Rb2CaFeF6 in I4/mmm, #139 by HSE06 => maximum absolute site-projected moment within Fe spheres 3.46 μ_B
Sr6IrZn in C2/m, #12 by r2SCAN+rVV10 => elastic tensor component C11 33.7 GPa, elastic tensor component C12 7.7 GPa, elastic tensor component C13 13.3 GPa, elastic tensor component C22 23.5 GPa, elastic tensor component C23 8.3 GPa, elastic tensor component C33 28.8 GPa
Ti0.9P0.1O2.05/GaN gate stack by r2SCAN with hybrid band edges (remark: a learned potential made the glass) => hole tunneling barrier 1.104 eV
V5SiC2 in I4/mcm, #140, dilute B substituting for C (B(C)) by r²SCAN => solution energy referenced to the solute chemical potential at saturation -0.12 eV, ΔV 1.1 Å³ per solute atom